Simulation summary

MgPtAu2 (P4/mmm) by DFT (r2SCAN) → Re(ε) at 633 nm -11, imaginary part of the dielectric constant at a wavelength of 633 nm 28
manganese aluminum (MnAl) (Pmma) by DFT (r2SCAN) → Re(ε) at 633 nm -3.9, imaginary part of the dielectric constant at a wavelength of 633 nm 24
Pt3Bi4 (C2/m) by r2SCAN+rVV10 → Re(ε) at 633 nm -13, imaginary part of the dielectric constant at a wavelength of 633 nm 22
Cu5Ge (C2/m) by DFT (r2SCAN) → Re(ε) at 633 nm -11, imaginary part of the dielectric constant at a wavelength of 633 nm 12
Y3Ni3Si (C2/m) by DFT (r2SCAN) → Re(ε) at 633 nm -3.1, imaginary part of the dielectric constant at a wavelength of 633 nm 18
SrAu3Zn (I4mm) by DFT (r2SCAN) → Re(ε) at 633 nm -12, imaginary part of the dielectric constant at a wavelength of 633 nm 17
Y5SiTe4 (I4/m) by r2SCAN+rVV10 → Re(ε) at 633 nm 6.4, imaginary part of the dielectric constant at a wavelength of 633 nm 5.2
TiNiIrGa (I-4m2) by DFT (r2SCAN) → Re(ε) at 633 nm 11, imaginary part of the dielectric constant at a wavelength of 633 nm 26
Y4GaPTe2 (P2/m) by r2SCAN+rVV10 → Re(ε) at 633 nm 4.6, imaginary part of the dielectric constant at a wavelength of 633 nm 7.3
ScNi2Ga2 (I4/mmm) by DFT (r2SCAN) → Re(ε) at 633 nm -4.5, imaginary part of the dielectric constant at a wavelength of 633 nm 13
La3Zn4In7 (C2/m) by DFT (r2SCAN) → Re(ε) at 633 nm -7.1, imaginary part of the dielectric constant at a wavelength of 633 nm 26
Hf6Si2B (P-62m) by DFT (r2SCAN) → Re(ε) at 633 nm 5.6, imaginary part of the dielectric constant at a wavelength of 633 nm 29
K3Pd3As2 (R-3m) by r2SCAN+rVV10 → Re(ε) at 633 nm 0.53, imaginary part of the dielectric constant at a wavelength of 633 nm 4.1
Ca2Sc3S6 (C2/m) by DFT (r2SCAN) → Re(ε) at 633 nm 4.8, imaginary part of the dielectric constant at a wavelength of 633 nm 0.33
CsCd4As3 (R-3m) by r2SCAN+rVV10 → Re(ε) at 633 nm 8.9, imaginary part of the dielectric constant at a wavelength of 633 nm 7.8
YSc2Ga4 (I4/mmm) by DFT (r2SCAN) → Re(ε) at 633 nm 2.1, imaginary part of the dielectric constant at a wavelength of 633 nm 13
Ga3Al2 (Fdd2) by DFT (r2SCAN) → Re(ε) at 633 nm -55, imaginary part of the dielectric constant at a wavelength of 633 nm 24
Mg8Sn2Bi (C2/m) by DFT (r2SCAN) → Re(ε) at 633 nm -15, imaginary part of the dielectric constant at a wavelength of 633 nm 31
Y2ScCu2 (P4/mbm) by DFT (r2SCAN) → Re(ε) at 633 nm -8.1, imaginary part of the dielectric constant at a wavelength of 633 nm 10
CaLaAl2 (Amm2) by DFT (r2SCAN) → Re(ε) at 633 nm -0.59, imaginary part of the dielectric constant at a wavelength of 633 nm 16
La2PtZn2 (C2/m) by DFT (r2SCAN) → Re(ε) at 633 nm -10, imaginary part of the dielectric constant at a wavelength of 633 nm 12
Mg2RhAg (P4/mmm) by DFT (r2SCAN) → Re(ε) at 633 nm -14, imaginary part of the dielectric constant at a wavelength of 633 nm 12
SrCaAl2Si2 (P-3m1) by DFT (r2SCAN) → Re(ε) at 633 nm 8.7, imaginary part of the dielectric constant at a wavelength of 633 nm 4.7
Zr2Ru5AlSi2 (P4/mbm) by DFT (r2SCAN) → Re(ε) at 633 nm 13, imaginary part of the dielectric constant at a wavelength of 633 nm 24